Calculated properties

1. CuSi2P3 [Imm2], electrons: r2SCAN + SOC (remark: The undoped crystal's own electrons and holes change the coefficient by 10 μV/K or more up to 10²⁰ per cm³ at 300 K, up to 10²⁰ at 600 K and up to 10²⁰ at 900 K, and the second set's often at heavier doping and lower temperature too. Those values hang on the overlap, and on giving electrons and holes the same relaxation time. r2SCAN can close a real gap. HSE06 gives these bands a gap of 0.27 eV) largest ratio of power factor to scattering time at 600 K with a thermopower of at least 100 μV/K in magnitude 34 ×10¹⁰ W/(m K² s)